compound, theory, VBO (ZrO2 relative to CdCN2) [eV], CBO (ZrO2 relative to CdCN2) [eV]
"P42/nmc ZrO2(001) on R-3m CdCN2(01-12), fit 2", r2SCAN+rVV10 with HSE06 band edges, -2.12, -0.0286